monoclinic BaGa2Ge2O8 (P21/c, No. 14) / B3LYP / cell volume: 849.7 Å³ / number of formula units Z: 4
defect chalcopyrite Ga2HgS4 (I-4, No. 82) / SCAN / unit cell volume (Z = 2): 317.1 Å³ / volume per atom: 22.65 Å³
tetragonal CIn2N3Zr2 (P4/mmm, No. 123) / DFT-PBEsol / unit cell volume (8 atoms): 100.7 Å³ / volume per atom: 12.59 Å³
cubic BaIn2O4 (Fd-3m, No. 227) / DFT-PBEsol / unit cell volume (Z = 8): 895.3 Å³
SbBN2 (P-4m2) / DFT (LDA) (remark: doubtful: it relaxed to a cell whose proportions differ from the given one's by over 8%) / cell volume: 42.18 Å³ / number of formula units Z: 1
orthorhombic FeLuO3 (Pnma, No. 62) / PBE0 / conventional cell volume: 219.0 Å³ / number of atoms in the cell: 20
M-type GdO4Ta / SevenNet-0 (machine-learned potential) / unit-cell volume: 311.4 Å³ / number of atoms in the cell: 24 / volume per atom: 12.98 Å³
SnSi4C5 (P3m1) / PET-OMat-S (machine-learned potential) / volume of the conventional unit cell: 116.0 Å³ / number of formula units Z: 1 / volume per atom: 11.60 Å³
Zr5CuBi3 (P63/mcm) / DFT (r2SCAN) / unit-cell volume: 394.0 Å³ / number of formula units Z: 2
tetragonal CaGeSe4Zn (I-4, No. 82) / DFT (r2SCAN) / volume of the unit cell (Z = 2): 390.1 Å³
tetragonal Au4NaY2 (I4/mmm, No. 139) / DFT (r2SCAN) / unit cell volume (Z = 2): 310.5 Å³
monoclinic MnNi2Zn2 (P2/m, No. 10) / DFT (r2SCAN) / volume of the unit cell: 122.9 Å³ / number of formula units Z: 2
CF4 (C2/c) / r2SCAN+rVV10 / unit cell volume (20 atoms): 236.8 Å³
cubic Cd3Hf3O (Fd-3m, No. 227) / r2SCAN+rVV10 / unit-cell volume (112 atoms): 1981 Å³
orthorhombic AmF2 (Pnma, No. 62) / DFT (r2SCAN) / unit cell volume: 184.0 Å³ / number of formula units Z: 4
triclinic P4S5Se (P1, No. 1) / r2SCAN+D3(BJ) / unit-cell volume: 460.4 Å³ / number of formula units Z: 2
PtSn4S10 (P-3m1) / rev-vdW-DF2 / volume of the unit cell: 330.0 Å³ / number of atoms in the cell: 15 / volume per atom: 22.00 Å³
hexagonal CrGa2 (P6/mmm, No. 191) / OFR2 / volume of the conventional unit cell: 44.23 Å³ / number of atoms in the cell: 3
GaBPSb (R3m) / MACE-MPA-0 (machine-learned potential) / unit cell volume (hexagonal axes): 228.7 Å³ / number of atoms in the cell: 12
L12 AuPd3 (Pm-3m) / DFT-PBEsol / cell volume: 60.47 Å³ / number of formula units Z: 1
cubic ordered Ta3Se0.5S0.5 (Pm-3, No. 200) / DFT-PBEsol / volume of the conventional unit cell (8 atoms): 131.6 Å³
Y5Mo2S12 (C2/m) / PET-OMat-S (machine-learned potential) / cell volume (Z = 2): 868.2 Å³
orthorhombic CoMnNbPt (Pmmm, No. 47) / DFT (r2SCAN) / unit cell volume (Z = 1): 56.04 Å³
rhombohedral Ac2I2Sn (R-3m, No. 166) / r2SCAN+rVV10 / conventional cell volume (hexagonal axes): 660.5 Å³ / number of atoms in the cell: 15